Simulation summary

crystal	space group	case	theory	remark	result
BaFeF5	P21/c	-	r²SCAN+U	without LO-TO splitting	highest zone-center phonon frequency 568 cm-1
MnSbO4	No. 65	-	r²SCAN+U	-	isochoric specific heat at 298 K 0.450 J/(g K)
non-crystalline Al2O3	-	molybdenum substituting for aluminum, mean over sites	HSE	this method missed its lab check; a learned potential made the glass; often inside a band	vertical level above valence band (charge +2 to +3) -0.23 eV; vertical level below conduction band (charge +2 to +3) 5.69 eV
C8H12Cu2O8P2	No. 14	(001) surface plane, terminated by H (out of H2P) over H (out of HO), HO, half a plane of C, O (out of HO), HP (out of H2P) and CH	r²SCAN+rVV10	-	moment within spheres of topmost atoms (Cu) 0.67 μB
Sb2Se3	No. 11	-	r²SCAN + spin-orbit coupling	The undoped crystal's own electrons and holes change the coefficient by 10 μV/K or more up to 10¹⁸ per cm³ at 600 K and up to 10¹⁹ at 900 K, and the second set's often at heavier doping and lower temperature too. Those values hang on the gap, and on giving electrons and holes the same relaxation time. r2SCAN usually makes a gap too narrow. HSE06 gives these bands a gap of 0.42 eV	undoped conductivity over relaxation time (third, 300 K) 0.0027 ×10¹⁸ per Ω m s; undoped conductivity over relaxation time (third, 600 K) 0.087 ×10¹⁸ per Ω m s; undoped conductivity over relaxation time (third, 900 K) 0.40 ×10¹⁸ per Ω m s
Mg2ScCr3Se8	No. 166	-	r²SCAN	-	shear modulus 26.4 GPa; Young's modulus 70.1 GPa; Poisson ratio 0.33; density 4.60 g/cm³; hydrostatic bulk modulus 68.0 GPa; universal anisotropy index 0.75
CaCrNpO6	P-31c	-	r²SCAN+U	-	energy above hull 148 meV/atom; density 5.89 g/cm³
La3Rh2Ga3	No. 12	-	r²SCAN	-	mean Bader charge (La) 1.33 e; mean Bader charge (Rh) -1.13 e; mean Bader charge (Ga) -0.58 e